Simulation summary

crystal; space group; system; method; remark; cleaving energy [J/m²]
InGaS2Se; Cmc2_1; 2D sheet, 3 ML; HSE06+D3; -; 0.23
Hf2NbSnS8; P2/m; sheet, 1 layer; rVV10; -; 0.39
tantalum tungsten molybdenum sulfide TaWMo3S10; Cm; 2D sheet, 2 ML; r2SCAN+D3(BJ); -; 0.51
zirconium rhenium sulfide ZrReS4; C2/m; 2D sheet, 3 ML; rVV10; -; 0.45
tantalum molybdenum sulfide TaMoS4; Pc; 2D sheet, 2 ML; r2SCAN+D3(BJ); -; 0.50
VSn2S6; R-3; sheet, 2 layers; BEEF-vdW; doubtful: the cells may differ in a second way, such as a distortion that only some of them made, so their differences needn't come from the stated change; 0.09
platinum disulfide; Pbca; 2D sheet, 3 ML; SCAN+rVV10; -; 0.34
niobium tin sulfide NbSn3S8; C2/m; 2D sheet, 2 ML; rVV10; doubtful: the cells may differ in a second way, such as a distortion that only some of them made, so their differences needn't come from the stated change; 0.36
titanium monotelluride; P4/nmm; 2D sheet, 1 layer thick; rVV10; -; 0.53
ordered GaSe0.75S0.25; C2/m; 2D sheet, 3 ML; MACE-MPA-0+D3(BJ) (machine-learned potential); -; 0.34
InSbSSe2; P3m1; 2D sheet, 1 layer thick; r2SCAN+D3(BJ); -; 0.33
Sn3S5Se; P31m; 2D sheet, 1 layer thick; DFT-LDA; -; 0.22